Computed values

K3Gd(C2O4)3·3H2O (P-1) was studied in r2SCAN+rVV10, where its elastic stiffness constant C11 equals 49.2 GPa, its elastic stiffness constant C12 equals 26.9 GPa, its elastic stiffness constant C13 equals 26.2 GPa, its elastic stiffness constant C22 equals 42.8 GPa, its elastic stiffness constant C23 equals 29.9 GPa and its elastic stiffness constant C33 equals 45.3 GPa.